First-principles data

formula	symmetry	method	magnetisation μ0M in r2SCAN [T]	self-consistent anisotropy field in r2SCAN [T]	self-consistent bound on the energy product in r2SCAN [kJ/m³]	self-consistent magnetic hardness κ in r2SCAN
trigonal MnCr2VTe6	P-31m, No. 162	r2SCAN	0.56	16.4	62	3.83